First-principles data

MgO (Fm-3m, No. 225), N–N defect pair (N(O)–N(O)) | HSE06 (remark: N_O–N_O(+4) may not be converged; shallow levels aren't counted) | highest stable charge 4 e
Ti3Cu2In2 (Cmmm, No. 65) | r2SCAN | electrons per atom (filled shells, Ti 3d) 2.9 | band centre from the Fermi level (filled shells, Ti 3d) -1.53 eV | electrons per atom (filled shells, Cu 3d) 9.7 | band centre from the Fermi level (filled shells, Cu 3d) -3.29 eV | electrons per atom (filled shells, In 5s) 1.1 | band centre from the Fermi level (filled shells, In 5s) -6.28 eV
Y4PTeSe2 (P2/m, No. 10) | MACE-MPA-0 (machine-learned potential) | volume 25.2 Å³/atom
YPdPtIn (P-6m2, No. 187) | r2SCAN | states at Fermi level with spin-orbit coupling 0.59 per eV per atom